formula & space group & method & result \\
\hline
Cs$_3$Ag$_3$Sb$_2$ & R$\bar{3}$m & r²SCAN & conventional cell volume (hexagonal axes) 906.0 Å³; number of formula units Z 3 \\
Zr$_4$CN & Cmmm & MACE-MPA-0 (machine-learned potential) & conventional cell volume (12 atoms) 199.2 Å³ \\
Ca2TiSnO6 & R3 & PBEsol+U & conventional cell volume (hexagonal axes, Z = 3) 386.3 Å³ \\
Zr$_7$C$_2$ & R3m & r²SCAN & conventional cell volume (hexagonal axes, 216 atoms) 4212 Å³; volume per atom 19.50 Å³ \\
Ca$_3$Mn$_2$CoRu$_3$P$_6$ & F222 & MACE-MPA-0 (machine-learned potential) & conventional cell volume 929.2 Å³; number of atoms in the cell 60 \\
Hf$_4$TaNb$_3$O$_{18}$ & P1 & r²SCAN+rVV10 & conventional cell volume 264.4 Å³; number of formula units Z 1; volume per atom 10.17 Å³ \\
Rb$_3$Ru$_4$P$_5$ & Im$\bar{3}$m & r²SCAN+rVV10 & conventional cell volume 1116 Å³; number of atoms in the cell 48 \\
MnSc$_2$NpO$_8$ & Cmmm & r²SCAN+U & conventional cell volume (Z = 2) 283.9 Å³ \\
Zn$_2$Sn$_2$Bi$_3$As & C2 & PET-MAD-S 1.6 (machine-learned potential) & conventional cell volume 512.9 Å³; number of atoms in the cell 16 \\
ferrous aluminate & I4$_1$/amd & r²SCAN & conventional cell volume (28 atoms) 269.1 Å³ \\
ScNbAl$_4$ & F$\bar{4}$3m & r²SCAN & conventional cell volume 401.0 Å³; number of atoms in the cell 24; volume per atom 16.71 Å³ \\
TaSiC$_2$ & Pm & PET-OMat-S (machine-learned potential) & conventional cell volume (Z = 5) 247.8 Å³; volume per atom 12.39 Å³ \\